DFT results

RbCmSe4 (space group P4/nbm) by r²SCAN+rVV10 shifted to the HSE06 gap → ordinary index no at 589 nm (E ⊥ c) 3.12, refractive index n in the crystallographic c direction at λ = 589 nm 2.37
MgZrO3 (space group Pnma) by r²SCAN shifted to the HSE06 gap → refractive index at 589 nm for light polarized along a 2.02, index of refraction for b-polarized light (589 nm) 1.98, refractive index n in the crystallographic c direction at λ = 589 nm 2.02
SrCeAg2F8 (space group Pmmm) by r²SCAN shifted to the HSE06 gap → refractive index at 589 nm for light polarized along a 1.99, index of refraction for b-polarized light (589 nm) 2.21, refractive index n in the crystallographic c direction at λ = 589 nm 1.58
TlGdMo2O8 (space group P-3m1) by r²SCAN shifted to the HSE06 gap → ordinary index no at 589 nm (E ⊥ c) 1.93, refractive index n in the crystallographic c direction at λ = 589 nm 1.97
Sr5Sn2P6 (space group Pbam) by r²SCAN+rVV10 shifted to the HSE06 gap → refractive index at 589 nm for light polarized along a 3.33, index of refraction for b-polarized light (589 nm) 3.42, refractive index n in the crystallographic c direction at λ = 589 nm 3.43
C15H12ClN5O (space group P21) by r²SCAN+rVV10 shifted to the HSE06 gap → 589 nm refractive index along an indicatrix axis inclined at 21° to a 1.78, index of refraction for b-polarized light (589 nm) 1.92, refractive index (589 nm, 26° from c) 2.03
Pb2RuO5 (space group I4mm) by r²SCAN+rVV10 shifted to the HSE06 gap → ordinary index no at 589 nm (E ⊥ c) 2.67, refractive index n in the crystallographic c direction at λ = 589 nm 2.51
CsAgMoCl6 (space group P312) by r²SCAN+U+rVV10 shifted to the HSE06 gap → ordinary index no at 589 nm (E ⊥ c) 1.89, refractive index n in the crystallographic c direction at λ = 589 nm 1.81
BaCaBiBr (space group R-3m) by r²SCAN shifted to the HSE06 gap + SOC → ordinary index no at 589 nm (E ⊥ c) 3.04, refractive index n in the crystallographic c direction at λ = 589 nm 2.82
Mg7Si8O22(O2) (space group C2/m) by r²SCAN shifted to the HSE06 gap → refractive index (589 nm, 32° from c) 1.56, index of refraction for b-polarized light (589 nm) 1.56, 589 nm refractive index along an indicatrix axis inclined at 43° to a 1.58
Rb2MnCr2Se6 (space group C2/m) by r²SCAN+rVV10 shifted to the HSE06 gap → n(589 nm, E ⊥ ab) 2.83, refractive index at 589 nm for light polarized along a 3.23, index of refraction for b-polarized light (589 nm) 3.27
K4Y3InS8 (space group R-3m) by r²SCAN+rVV10 shifted to the HSE06 gap → ordinary index no at 589 nm (E ⊥ c) 2.38, refractive index n in the crystallographic c direction at λ = 589 nm 2.21
C11H8O3 (space group P-1) by r²SCAN+rVV10 shifted to the HSE06 gap → refractive index at 589 nm for light polarized at 15° to b 1.55, 589 nm refractive index along an indicatrix axis inclined at 12° to a 2.02, refractive index (589 nm, 6° from c) 2.13
NaSrYH6 (space group P3) by r²SCAN shifted to the HSE06 gap → ordinary index no at 589 nm (E ⊥ c) 1.99, refractive index n in the crystallographic c direction at λ = 589 nm 2.01
LiScPo2 (space group P-3m1) by r²SCAN+rVV10 shifted to the HSE06 gap → ordinary index no at 589 nm (E ⊥ c) 4.14, refractive index n in the crystallographic c direction at λ = 589 nm 3.75
KTl3Cr2O8 (space group P-3m1) by r²SCAN shifted to the HSE06 gap → ordinary index no at 589 nm (E ⊥ c) 2.26, refractive index n in the crystallographic c direction at λ = 589 nm 2.23